Calculations on MnVNb (Amm2) with r2SCAN yield an elastic constant (C44) of 75.3 GPa, an elastic constant (C55) of 70.1 GPa and an elastic constant (C66) of 84.6 GPa.